DFT results

[r2SCAN] Be2GeSiP4 (I-4): volume of the conventional unit cell (16 atoms) = 273.6 Å³, volume per atom = 17.10 Å³